Ge2SeTe (space group R3m), uniaxial [1-100] strain of +3%, laterally clamped
functional: r2SCAN+rVV10
lowest zone-centre optic mode frequency (negative when imaginary): 48.54 1/cm

C4O6 (space group P21/c)
functional: rVV10
lowest zone-centre optic mode frequency (negative when imaginary): -166.3 1/cm

tungsten niobium carbide WNbC (space group P-3m1)
functional: PET-MAD-S 1.6 (machine-learned potential)
lowest zone-centre optic mode frequency (negative when imaginary): 60.80 1/cm

Au2C2N2OS (space group Pm), in the unit cell of Ag2N2C2SO
functional: r2SCAN+D3(BJ)
lowest zone-centre optic mode frequency (negative when imaginary): 59.49 1/cm